| formula | symmetry | system | theory | remark | lowest plasmon energy ħω_p (highest-conductivity or averaged polarization) [eV] |
|---|---|---|---|---|---|
| WZnAl₂ | I4/mmm, no. 139 | wavelength: 633, thickness: 10 | r²SCAN, for the best-conducting or the mean polarisation | above a zero of ε1 at 0.47 eV that is too damped to count | 18.64 |
| Ti₃Si₄ | Cmcm, no. 63 | - | r²SCAN, for the best-conducting or the mean polarisation | above a zero of ε1 at 1.12 eV that is too damped to count | 19.09 |
| MnAl₂Si | P6₃/mmc, no. 194 | - | r²SCAN, for the best-conducting or the mean polarisation | above a zero of ε1 at 1.33 eV that is too damped to count | 19.27 |
| ZnSc₃N₂ | P6₃/mmc, no. 194 | - | r²SCAN, for the best-conducting or the mean polarisation | - | 2.13 |
| Pd₅Al₂ | Ibam, no. 72 | - | r²SCAN, for the best-conducting or the mean polarisation | above a zero of ε1 at 6.20 eV that is too damped to count | 15.95 |
| Sc₄SiN₃ | P6₃/mmc, no. 194 | - | r²SCAN, for the best-conducting or the mean polarisation | above a zero of ε1 at 2.37 eV that is too damped to count | 13.55 |
| ordered ZnGa₀.₅Al₁.₅ | Cmcm, no. 63 | - | r²SCAN, for the best-conducting or the mean polarisation | - | 14.82 |
| LaAu₃In₂ | P6₃/mmc, no. 194 | - | r²SCAN, for the best-conducting or the mean polarisation | above a zero of ε1 at 0.70 eV that is too damped to count | 11.46 |